We ran DFT-r2SCAN on double perovskite OsMgBa2O6 and found that its largest atomic moment is 0.89 μB, its magnetisation is 0.18 T, its size of the spin polarisation at Fermi level is 100 % and its lead of parallel spins over the best other order is 17 meV per magnetic atom.
We ran r2SCAN+rVV10 on monoclinic LaTlSe3 (P21/m) and found that its density is 6.60 g/cm³ and its cohesive energy is 4.26 eV/atom.